{"compound": "HfMoCo4", "space_group": "F-43m", "method": "SevenNet-l3i5 (machine-learned potential)", "bulk modulus [GPa]": 231}
{"compound": "trigonal Ba6SbP5", "space_group": "P31m, #157", "method": "PET-OMat-S (machine-learned potential)", "bulk modulus [GPa]": 32}
{"compound": "orthorhombic LaYSi2", "space_group": "Amm2, #38", "method": "DFT-r2SCAN", "bulk modulus [GPa]": 79}
{"compound": "MgZr3N", "space_group": "Pm-3m", "method": "N12", "bulk modulus [GPa]": 137}
{"compound": "MnRhTe", "space_group": "F-43m", "method": "DFT-PBEsol", "bulk modulus [GPa]": 128}
{"compound": "orthorhombic La2ZnIn", "space_group": "Pmm2, #25", "method": "PET-MAD-S 1.6 (machine-learned potential)", "bulk modulus [GPa]": 40}
{"compound": "hexagonal Mn2AlC", "space_group": "P63/mmc, #194", "method": "DFT-r2SCAN", "bulk modulus [GPa]": 166}
{"compound": "trigonal NbVGaC", "space_group": "P-3m1, #164", "method": "DFT-r2SCAN", "bulk modulus [GPa]": 181}
{"compound": "tetragonal Sr2Au4Zn3Al", "space_group": "P-4m2, #115", "method": "DFT-r2SCAN", "bulk modulus [GPa]": 76}
{"compound": "trigonal Pb3Sn3S2Se4", "space_group": "P-3m1, #164", "method": "rev-vdW-DF2", "bulk modulus [GPa]": 49}
{"compound": "orthorhombic Sc3SeS2", "space_group": "Immm, #71", "method": "DFT-r2SCAN", "bulk modulus [GPa]": 99}
{"compound": "orthorhombic Sc2Se", "space_group": "Cmcm, #63", "method": "DFT-r2SCAN", "bulk modulus [GPa]": 73}
{"compound": "monoclinic Ca2PdCu", "space_group": "P21/m, #11", "method": "DFT-r2SCAN", "bulk modulus [GPa]": 46}
{"compound": "rhombohedral MgSO3", "space_group": "R-3, #148", "method": "DFT-r2SCAN", "bulk modulus [GPa]": 79}
{"compound": "orthorhombic Y2HfN3", "space_group": "Immm, #71", "method": "DFT-r2SCAN", "bulk modulus [GPa]": 203}
{"compound": "rhombohedral ScHfN2", "space_group": "R-3m, #166", "method": "DFT-r2SCAN", "bulk modulus [GPa]": 244}